Calculated properties

Compound; Space group; Case; Theory; Cleavage energy [meV/Å²]; Tensile surface stress averaged over directions [N/m]
tantalum sulfide TaS₅; P2₁/m; (001) surface plane, 2 S termination above S; r²SCAN+rVV10; 19.0; 0.0